DFT results

Crystal & Space group & Functional & Enthalpy of mixing ΔH$_{mix}$ from the P63/mmc end members RaO and RaS [meV atom⁻¹] \\
\hline
Ra$_{2}$SO & Imm2 & r2SCAN+D4 & 102.0 \\